Computed values

Within r2SCAN meta-GGA, Cs$_{3}$PdH$_{5}$ (#127) (remark: without LO-TO splitting) is found to have a top optical phonon of 1871 cm⁻¹.

NaLiNb$_{2}$Se$_{4}$ (#164) was studied in r2SCAN meta-GGA (remark: without LO-TO splitting), where its top optical phonon equals 360 cm⁻¹.